DFT results

C₁₆H₁₀O₄ (space group P2₁/c, monoclinic) was studied in r2SCAN+SOC, where its spin splitting of the valence band equals 0.00 meV, its linear-in-k valence-band spin-splitting parameter equals 0.00 eV Å, its spin splitting of the conduction band equals 0.00 meV and its conduction-band spin-splitting coefficient α equals 0.00 eV Å.